First-principles data

Formula & Space group & Functional & Calculated bandgap [eV] \\
\hline
Na3Sr3AsSb2 & P-62m & HSE06 & 1.61 \\